Computed values

[r2SCAN] Gd4Si5Zn3 (Pmm2, orthorhombic): resistivity times mean free path along worst axis = 38.2 ×10⁻¹⁶ Ω m²
[r2SCAN+rVV10] gallium telluride (R-3m, rhombohedral), temp. 600 K: lattice thermal conductivity (a) = 6.1 W/(m K), lattice thermal conductivity (b) = 6.1 W/(m K), lattice thermal conductivity (c) = 0.75 W/(m K)
[r2SCAN] BaSrCu2O4 (Amm2), at 300 K: lattice thermal conductivity within one 100 nm grain (a) = 4.0 W/(m K), lattice thermal conductivity within one 100 nm grain (b) = 2.1 W/(m K), lattice thermal conductivity within one 100 nm grain (c) = 2.1 W/(m K)
[r2SCAN + SOC] Ga2O9Y4 (Pbcn, orthorhombic): r2SCAN gap with the coupling = 4.18 eV
[HSE06] Cs3ZnH5 (I4/mcm), interstitial Cs: transition level above valence band (+1/0) = 3.61 eV, transition level below conduction band (+1/0) = 0.10 eV
[HSE06] O6Sr2TeZn (C2/m, monoclinic): electronic permittivity = 3.71, refractive index = 1.93, birefringence = 0.012, reflectance below the gap = 0.100, electronic polarisability = 14.2 Å³ per formula unit
[LDA] Ge3Si (P21/m), +1% biaxial strain in the (001) plane (remark: without LO-TO splitting): highest zone-center phonon = 467 cm⁻¹
[r2SCAN] Ni9SbSn2 (P4/mmm, tetragonal): unscreened plasma energy of free electrons = 2.55 eV, least unscreened plasma energy over polarisations = 2.32 eV, lowest plasmon = 16.63 eV, plasmonic quality −ε1/ε2 at 633 nm = 0.65, sunlight absorbed by an opaque piece = 36 %, daylight through a 10 nm film = 28 %